crystal; space group; case; functional; W_ad on MgO(001) (MLIP energies and relaxed geometry, no DFT relaxation) [J m⁻²]; wetting ratio with MgO(001) from a machine-learned potential (structure relaxed with that potential, not with DFT)
hexagonal Hf5Al3N; P63/mcm, #193; partner: MgO(001); a learned potential, on a structure that it relaxed and DFT didn't; 0.82; 0.18